Computed values

crystal, space group, method, result
C₁₁H₁₇N₃O₃, Pc, r2SCAN+rVV10, conduction-band density-of-states effective mass 11 mₑ; effective conduction band density of states (300 K) 8.6e+20 per cm³; CB1–CB2 separation 0.00 eV; hole effective mass 5.3 mₑ; hole DOS effective mass 5.6 mₑ; VB effective density of states at 300 K 3.4e+20 per cm³
huntite-type YbAl₃(BO₃)₄, -, r2SCAN, conduction-band density-of-states effective mass 14 mₑ; effective conduction band density of states (300 K) 1.4e+21 per cm³; hole effective mass 24 mₑ; hole DOS effective mass 11 mₑ; VB effective density of states at 300 K 9.3e+20 per cm³; valence-band separation Ev1 − Ev2 within the VBM spin channel 0.06 eV